DFT results

Compound, Symmetry, Case, Theory, Remark, Electron effective mass m* [m₀], lab value
Pt3 S8 Zr1, P-3m1, -, r2SCAN+D3(BJ), -, 0.63, -
Ac1 Cs2 Sc1 Se4, P2/m, -, r2SCAN+rVV10, -, 0.67, -
SnBr2, Pnma, +3% uniaxial strain along [001], DFT (LDA), -, 0.46, -
La3 Li1 Mn1 O8 Sr1, Amm2, -, r2SCAN+U, -, 5.50, -
fcc Ar, Fm-3m, at 4 GPa, rVV10, -, 0.46, "Ar (solid, Fm-3m) at ambient pressure: electron mass = 0.5 m_e (from Wannier series of Xe impurity, impurity exciton spectra)"
ordered Sr0.75Ba0.25S, P4/mmm, -, DFT-r2SCAN, doubtful, 0.44, -
H2 K1 Pd1 Rb1, Cmcm, -, r2SCAN+D3(BJ), -, 0.35, -
Ca2 Gd1 O6 Ta1, Pc, -, DFT-r2SCAN, -, 5.60, -